## Rb2BiNbO6 (space group Fm-3m)
HSE06 results
volume of the conventional unit cell: 551.2 Å³
number of atoms in the cell: 40

## Mn3Al2Si3O12 (space group Ia-3d)
optB86b-vdW results
volume of the conventional unit cell (Z = 8): 1584 Å³
volume per atom: 9.900 Å³

## Al2 Mg3 N4 (space group No. 15)
PBEsol results
volume of the conventional unit cell: 388.8 Å³
number of formula units Z: 4
volume per atom: 10.80 Å³

## Fe2 O4 Yb1 (space group No. 166)
r2SCAN+U results
volume of the conventional unit cell (hexagonal axes): 261.2 Å³
number of formula units Z: 3
volume per atom: 12.44 Å³

## MnP-type VAs
PBE results
volume of the conventional unit cell: 122.7 Å³
number of formula units Z: 4

## Al1 Ca1 O2 (space group No. 7)
r²SCAN results
volume of the conventional unit cell: 1009 Å³
number of formula units Z: 20

## Cd1 S2 Zn1 (space group No. 123)
r2SCAN+D4 results
volume of the conventional unit cell: 72.87 Å³
number of atoms in the cell: 4

## Bi4 Se3 Te3 (space group No. 6)
SevenNet-0+D3(BJ) (machine-learned potential) results
volume of the conventional unit cell: 590.0 Å³
number of atoms in the cell: 20

## Ag1 Co3 (space group No. 47)
MACE-MPA-0 (machine-learned potential) results
volume of the conventional unit cell (4 atoms): 51.68 Å³
volume per atom: 12.92 Å³

## As1 B1 In1 Sb1 (space group No. 160)
r2SCAN+rVV10 results
volume of the conventional unit cell (hexagonal axes): 257.8 Å³
number of formula units Z: 3
volume per atom: 21.48 Å³

## N4 Ta1 Ti2 Zr1 (space group No. 139)
MACE-MPA-0 (machine-learned potential) results
volume of the conventional unit cell (16 atoms): 170.4 Å³
volume per atom: 10.65 Å³

## Ag1 O4 Pt1 Rh1 (space group No. 74)
r²SCAN results
volume of the conventional unit cell: 351.1 Å³
number of atoms in the cell: 28
volume per atom: 12.54 Å³